BaNb$_{2}$O$_{5}$ (No. 141), wavelength: 633, thickness: 10 by GGA-PBEsol -> a* 41, CIELAB b* 15, chroma 43, solar absorptance of a flat surface 49 %, light transmittance τ$_{v}$ of a layer of thickness 10 nm under daylight illumination 81 %, width of the photon-energy range with indefinite permittivity 0.43 eV